First-principles data

DFT-r2SCAN run on trigonal Pd2B [P-3m1, No. 164] finished: total magnetic moment per formula unit = 0.00 Bohr magnetons
DFT-r2SCAN run on CdHg2Mn2O5 [R3m] (remark: another spin order may be lower) finished: total magnetic moment = 9.55 μB per formula unit
r2SCAN+rVV10 run on OsSe2 [Pnnm] finished: total magnetic moment = 0.00 μB per formula unit
DFT-r2SCAN run on hexagonal MoOs3 [P63/mmc, No. 194] finished: magnetic moment = 0.00 μB per formula unit
r2SCAN+rVV10 run on trigonal Na2PbF6 [P-31m, No. 162] finished: total magnetic moment = 0.00 μB per formula unit
PBE+U run on monoclinic Na2Ni2TeO6 [C2/m, No. 12] finished: total magnetic moment per formula unit = 0.00 Bohr magnetons
HSE06+D3 run on K7AsS2 [Ibam] finished: total magnetic moment = 0.00 μB per formula unit
DFT-HSE06 run on hexagonal Sc5Sn3 [P63/mcm, No. 193] finished: net magnetic moment = 0.39 μB per formula unit